{"compound": "AlInAg2Pd2Hf2", "space_group": "P-4m2, tetragonal", "method": "r²SCAN", "principal EFG component Vzz at the In site [×10²¹ V/m²]": 1.97, "η of the EFG at In": 0.00, "magnitude of the In quadrupole coupling constant [MHz]": 36.9, "position of the highest-frequency peak in the indium NQR spectrum [MHz]": 6.14, "principal EFG component Vzz at the Al site [×10²¹ V/m²]": 0.43, "η of the EFG at Al": 0.00}